[DFT (r2SCAN)] tetragonal PdFe2Ti3 (space group #123): conventional cell volume = 81.88 Å³, number of atoms in the cell = 6, volume per atom = 13.65 Å³
[DFT (r2SCAN)] orthorhombic Ag2BaSiS4 (space group #23): conventional cell volume (Z = 2) = 370.9 Å³, volume per atom = 23.18 Å³
[DFT (r2SCAN)] tetragonal IrZrLa (space group #129): conventional cell volume = 149.2 Å³, number of atoms in the cell = 6, volume per atom = 24.86 Å³
[DFT (LDA)] tetragonal AuHf2 (space group #139): conventional cell volume (6 atoms) = 115.4 Å³
[rev-vdW-DF2] hexagonal ScBN2 (space group #187): conventional cell volume (Z = 1) = 56.77 Å³, volume per atom = 14.19 Å³
[rev-vdW-DF2] TaWS4 (space group P-6m2): conventional cell volume = 112.5 Å³, number of formula units Z = 1, volume per atom = 18.75 Å³
[DFT-PBEsol] orthorhombic Cu2Co2YMg (space group #44): conventional cell volume = 171.7 Å³, number of formula units Z = 2
[DFT (r2SCAN)] Zr2AsTe (space group P63/mmc): conventional cell volume = 181.8 Å³, number of atoms in the cell = 8, volume per atom = 22.73 Å³